{"formula": "K2CdCl2F2", "sg": "I4/mmm", "xc": "a symmetry test for polarity (on r²SCAN's structure)", "intrinsic coercive field [MV/cm]": 0.0}
{"formula": "srebrodolskite (Ca2Fe2O5)", "xc": "r²SCAN+U", "theoretical density [g/cm³]": 4.03, "energy above the convex hull of competing phases [meV per atom]": -15, "experiment": "density 4.026 g/cm³ (X-ray density, X-ray diffraction)"}
{"formula": "Li2UN2", "sg": "I41/amd, #141", "xc": "GGA-PBE", "site magnetic moment (max.) [μB]": 1.41, "J_s [T]": 0.40, "modulus of the electron spin polarization P(E_F) [%]": 92, "magnetic energy difference ΔE = E_other − E_FM (lowest-energy other order) [meV per magnetic atom]": 27}
{"formula": "LuZnSi", "sg": "P-6m2, #187", "xc": "GGA-PBEsol", "E_form [eV atom⁻¹]": -0.60}
{"formula": "Sc2O2S", "sg": "P63/mmc, #194", "case": "gap: HSE06, wavelength: 589, thickness: 500", "xc": "r²SCAN with independent particles and HSE06's gap, at 589 nm", "refractive index at 589 nm": 2.45, "Δn(589 nm)": 0.035}
{"formula": "YScIn2N4", "sg": "P4mm", "xc": "GGA-PBEsol", "remark": "doubtful", "⟨ε_∞⟩": 10.31, "directionally averaged long-wavelength refractive index": 3.211}
{"formula": "Ti2Ta", "sg": "I4/mmm, #139", "xc": "GGA-PBE", "bulk elastic modulus [GPa]": 128}
{"formula": "Sr2CaTi2O7", "sg": "I4mm, #107", "xc": "revPBE", "hole conductivity effective mass (directional harmonic mean) [m_e]": 1.380}